Computed values

- molybdenum tin selenide (Mo15Sn2Se19) (R-3c, rhombohedral), biaxially strained by -2% in the (0001) plane: r²SCAN strain normal to the (0001) plane 2.178 %
- InGa2Al3As6 (P3m1), +3% biaxial strain in the (0001) plane: HSE strain normal to the (0001) plane -1.192 %
- InGa7Te3Se5 (P3m1, trigonal), biaxially strained by +3% in the (0001) plane: HSE06+D3 strain normal to the (0001) plane -1.742 %